Computed values

crystal  space group  measured  method  result
Y₅Sn₃S  P6₃/mcm  -  r²SCAN  shear modulus 53.3 GPa; Young's modulus 129 GPa; Poisson ratio 0.21; density 5.86 g/cm³; hydrostatic bulk modulus 72.2 GPa; universal anisotropy index 0.12
Zr₅In₂C₃  R-3m  -  r²SCAN  shear modulus 98.0 GPa; Young's modulus 238 GPa; Poisson ratio 0.21; density 6.91 g/cm³; hydrostatic bulk modulus 138 GPa; universal anisotropy index 0.08
Be  P6₃/mmc  shear modulus = 151 GPa (polycrystal, 298 K), Young's modulus = 290 GPa (293 K), Poisson's ratio = 0.08, density = 1.82 g/cm³, bulk modulus = 110 GPa (hcp)  r²SCAN  shear modulus 168 GPa; Young's modulus 348 GPa; Poisson ratio 0.04; density 1.89 g/cm³; hydrostatic bulk modulus 125 GPa; universal anisotropy index 0.05
antiperovskite Mn3PtN  Pm-3m  -  r²SCAN  shear modulus 86.4 GPa; Young's modulus 215 GPa; Poisson ratio 0.24; density 9.77 g/cm³; hydrostatic bulk modulus 140 GPa; universal anisotropy index 0.01
colquiriite-type LiCaGaF₆  -  -  r²SCAN  shear modulus 35 GPa; Young's modulus 90 GPa
Sc₃NbCo₄  I4/mmm  -  r²SCAN  shear modulus 74.5 GPa; Young's modulus 186 GPa; Poisson ratio 0.25; density 6.31 g/cm³; hydrostatic bulk modulus 125 GPa; universal anisotropy index 0.02
AcCuO₃  Pm-3m  -  r²SCAN  shear modulus 106 GPa; Young's modulus 267 GPa
Sr₂CoN  P4/mmm  -  r²SCAN+rVV10  shear modulus 27.3 GPa; Young's modulus 70.5 GPa; Poisson ratio 0.29; density 4.12 g/cm³; hydrostatic bulk modulus 53.3 GPa; universal anisotropy index 4.8
SmB₆O₈[B(OH)₃](OH)₅  P-1  -  r²SCAN+rVV10  shear modulus 24 GPa; Young's modulus 60 GPa
MgZr₂Pd₂Zn₂  C2/m  -  r²SCAN  shear modulus 47.4 GPa; Young's modulus 126 GPa; Poisson ratio 0.33; density 7.51 g/cm³; hydrostatic bulk modulus 122 GPa; universal anisotropy index 0.68
La₄PdAgAu₂  R-3m  -  r²SCAN  shear modulus 15.0 GPa; Young's modulus 41.8 GPa; Poisson ratio 0.40; density 9.12 g/cm³; hydrostatic bulk modulus 67.6 GPa; universal anisotropy index 0.25
AgNbS₄  P1  -  r²SCAN  shear modulus 9.7 GPa; Young's modulus 25.9 GPa; Poisson ratio 0.34; density 3.91 g/cm³; hydrostatic bulk modulus 14.9 GPa; universal anisotropy index 20
Ti₄IrN₂  Cmcm  -  r²SCAN  shear modulus 133 GPa; Young's modulus 335 GPa; Poisson ratio 0.26; density 7.90 g/cm³; hydrostatic bulk modulus 232 GPa; universal anisotropy index 0.14
Ca₂CeThP₄  P2/m  -  r²SCAN+rVV10  shear modulus 45.8 GPa; Young's modulus 114 GPa; Poisson ratio 0.24; density 4.79 g/cm³; hydrostatic bulk modulus 73.0 GPa; universal anisotropy index 0.45
ZnPdO₃  P-31c  -  r²SCAN+rVV10  shear modulus 24 GPa; Young's modulus 69 GPa
Co₃Ni  Pmmn  -  r²SCAN  shear modulus 112 GPa; Young's modulus 288 GPa; Poisson ratio 0.29; density 9.23 g/cm³; hydrostatic bulk modulus 229 GPa; universal anisotropy index 0.17
Mg₃Hg₂Se₅  I-4m2  -  r²SCAN+rVV10  shear modulus 15.0 GPa; Young's modulus 41.0 GPa; Poisson ratio 0.37; density 5.31 g/cm³; hydrostatic bulk modulus 51.5 GPa; universal anisotropy index 1.3
Cr₃MnSi₄  R3  -  r²SCAN  shear modulus 108 GPa; Young's modulus 264 GPa
Ba₃Cr₂S₆  R-3c  -  r²SCAN  shear modulus 32.9 GPa; Young's modulus 83.2 GPa; Poisson ratio 0.26; density 4.48 g/cm³; hydrostatic bulk modulus 58.3 GPa; universal anisotropy index 0.27
LaScNi₂Ga₂  P-3m1  -  r²SCAN  shear modulus 17.9 GPa; Young's modulus 50.5 GPa; Poisson ratio 0.41; density 6.64 g/cm³; hydrostatic bulk modulus 90.8 GPa; universal anisotropy index 7.6
C₈H₁₂MgN₂O₈  P2₁/c  -  r²SCAN+rVV10  shear modulus 18.8 GPa; Young's modulus 47.8 GPa; Poisson ratio 0.27; density 1.92 g/cm³; hydrostatic bulk modulus 29.4 GPa; universal anisotropy index 3.2
Nb₂V₃Ni  R-3m  -  r²SCAN  shear modulus 74.8 GPa; Young's modulus 200 GPa; Poisson ratio 0.34; density 7.60 g/cm³; hydrostatic bulk modulus 201 GPa; universal anisotropy index 0.11
Ca₃LaNi₂  C2/m  -  r²SCAN+rVV10  shear modulus 13.4 GPa; Young's modulus 34.7 GPa; Poisson ratio 0.29; density 3.65 g/cm³; hydrostatic bulk modulus 27.7 GPa; universal anisotropy index 0.84
Mg₂MnPd₈  C2/m  -  r²SCAN  shear modulus 52.0 GPa; Young's modulus 139 GPa; Poisson ratio 0.34; density 9.51 g/cm³; hydrostatic bulk modulus 144 GPa; universal anisotropy index 1.3